crystal & space group & system & method & resistivity from phonons at 300 K (in the basal plane) [μΩ cm] & resistivity from phonons at 300 K (along c) [μΩ cm] & electron-phonon coupling constant λ & electrons' mean free path at 300 K [nm] \\
\hline
LaRuGe$_{3}$ & I4mm, No. 107 & - & DFT-r2SCAN & 34.52 & 19.99 & 0.374 & 7.203 \\
YTiRuAg & P4mm, No. 99 & constrained to the YScRuAg lattice & DFT-PBEsol & 42.80 & 44.41 & 0.500 & 3.288 \\